DFT results

| Crystal | Symmetry | Method | Unit cell volume [Å³] | Number of formula units Z | Volume per atom [Å³] |
|---|---|---|---|---|---|
| Na4Au3 | I-43d | DFT (PBEsol) | 656.6 | 4 | 23.45 |